crystal	symmetry	theory	calculated band gap [eV]
Ba3CaO4	Amm2	HSE	3.75